DFT results

Crystal; Functional; Remark; Schottky barrier to the conduction band [eV]; Schottky barrier to the valence band [eV]
1L ZrSe3/TiSe2 interface; r2SCAN+rVV10 with HSE06 band edges; this method failed a lab check: a barrier's change between two contacts, against spectra; 0.825; 0.399